Simulation summary

crystal	symmetry	case	experiment	functional	remark	result
Ga5P2As2Sb	I-4m2	-	-	PET-OMAD-S (machine-learned potential)	-	elastic stiffness coefficient c44 47.76 GPa; Poisson's ratio ν_H in the Hill approximation 0.263; empirically predicted hardness H_V 5.597 GPa; v_L (polycrystal) 4.800 km s⁻¹; v_t (polycrystal) 2.724 km s⁻¹; Debye temperature from elastic wave velocities 318.6 K
Ni2AgCuIn2	P3m1	-2% biaxial strain in the (11-20) plane	-	PBEsol	-	lowest zone-centre optic mode frequency (negative when imaginary) 71.36 1/cm
Cu5Sb	C2/m	(010) facet, 5.6 Å film	-	EV93	-	average DOS within approximately ±0.2 eV of the Fermi level 0.322 states/eV per atom
Ru3NiAl6	Amm2	(010) surface, 8.6 Å film	-	HSE06	-	theoretical energy band gap 0.0 eV
BaSrZrSnO6	F-43m	-	-	r2SCAN	-	highest frozen-ion linear electro-optic coefficient 0.02 pm/V; refractive index n 2.029
Sb2TeS2	R3m	negative charge carriers (e⁻)	-	HSE06 + SOC	-	S at carrier concentration 1e+18 cm⁻³ and T = 900 K -122 uV/K; S at carrier concentration 1e+19 cm⁻³ and T = 900 K -334 uV/K; S at carrier concentration 1e+20 cm⁻³ and T = 900 K -177 uV/K
As2O3	C2	-	As2O3 (phase not stated): formation enthalpy = -657 kJ/mol (298 K)	rev-vdW-DF2	-	ΔE_f -1.3 eV atom⁻¹
C2H5ClZn	Pbca	-	-	r2SCAN+rVV10	-	EFG V_zz (Zn) -13.8 ×10²¹ V/m²; (V_xx − V_yy)/V_zz at the Zn site 0.20; absolute value of eQV_zz/h at the zinc nucleus 40.7 MHz; max. NQR freq. (Zn) 12.1 MHz; EFG V_zz (Cl) -7.10 ×10²¹ V/m²; (V_xx − V_yy)/V_zz at the Cl site 0.67
CaPt2ZnAl	I-4m2	-	-	r2SCAN	-	DOS at E_F 0.35 per eV per atom
2H-tungsten(IV) selenide	P6_3/mmc	(V_Se + V_Se) complex	-	HSE06	-	net magnetic moment of the defect with charge 0 0 μB; net magnetic moment of the defect with charge -1 1 μB
Pb2Sc5Zr2N6	P6_3/mmc	-	-	r2SCAN+rVV10	-	energy above the convex hull of competing phases 77 meV atom⁻¹
HfSn3S2Se6	P2/m	Cl_S, 1 in 4	-	r2SCAN+D3(BJ)	-	unit cell dimension a 6.608 Å; unit cell dimension b 3.784 Å; lattice parameter c 12.23 Å; avg. dopant–NN distance (3 neighbors) 2.785 Å; ΔV/V (per-atom volumes) 0.491 %
GaTe (gallium monotelluride)	R-3m	at 600 K	-	r2SCAN+rVV10	-	median speed of heat-carrying phonons along the lowest-κ direction 1.1 km s⁻¹; median τ of heat-carrying phonons along the direction of lowest κ 46 ps
CaC (calcium monocarbide)	C2/m	-	-	r2SCAN+rVV10	-	Im ε_inter at ħω = 3 eV 1.4; Im ε_inter at ħω = 5 eV 2.8
Ba3Ru2ZnO9	P-3m1	neutral V_Ru, 30-atom cell	-	r2SCAN-L	-	average DOS within approximately ±0.4 eV of the Fermi level 0.677 states/eV per atom
Sr2Ge2Si	P-1	-	-	r2SCAN	-	ΔE_f -0.6 eV atom⁻¹
Te	R-3	interstitial Cu	-	r2SCAN+rVV10 with HSE06 band edges	further charges may be stable	charge-state transition level (+/-) referenced to the VBM 0.50 eV; charge-state transition level (+/-) under the CBM 0.39 eV
NaSmP4O12	P2_1/c	-	-	r2SCAN	-	hole effective mass perpendicular to the ab plane 4.2 m_e; m*_h,b 11 m_e
K3NdAc2Te6	C2/m	-	-	r2SCAN+rVV10 shifted to the HSE06 gap	4f levels left out	theoretical absorption onset energy minus bandgap 0.51 eV; direct absorption onset at α = 10 μm⁻¹ 2.91 eV; α at 589 nm (direct transitions only) 0.00 per μm; ideal PCE at 0.5 μm absorber thickness (direct transitions only) 7.5 %
MoCo2Zn2	Cmmm	-	-	r2SCAN	-	T_ord (mean field) 720 K; paramagnetic Curie temperature θ_p -699 K
Nb3Cr3C	Fd-3m	-	-	PBEsol	-	calculated density 7.97 g/cm^3; energy above the convex hull of competing phases 32 meV atom⁻¹; N(E_F) 0.30 per eV per atom
Ta3O7F	Cmmm	valence-band holes	-	HSE06 + SOC	-	highest power factor normalised by the relaxation time at room temperature 16 ×10¹⁰ W/(m K² s); highest power factor normalised by the relaxation time at 600 K 30 ×10¹⁰ W/(m K² s); highest power factor normalised by the relaxation time at 900 K 44 ×10¹⁰ W/(m K² s)
sulvanite-type copper vanadium telluride	P-43m	v_V	-	r2SCAN+rVV10 with HSE06 band edges	further charges may be stable	E_ZPL (electron capture, initial charge 0) 0.57 eV; lattice reorganization energy λ (e⁻ capture, initial q = 0) 0.04 eV; peak emission energy E_em for electron capture at charge 0 (if radiative) 0.53 eV; emission linewidth at room temperature for electron capture by the 0 charge state 0.10 eV
GdV2Al20	Fd-3m	-	-	r2SCAN	-	stiffness coefficient c11 179 GPa; stiffness coefficient c12 62.3 GPa; stiffness coefficient c44 71.0 GPa